r2SCAN+rVV10 predicts that orthorhombic La₅Si₂Te₂ [No. 64] has a magnetic moment of 0.00 μB/atom. r²SCAN predicts that monoclinic LaTe₂ [No. 12] (remark: without LO-TO splitting) has a highest-frequency Γ mode without LO–TO splitting of 152 1/cm.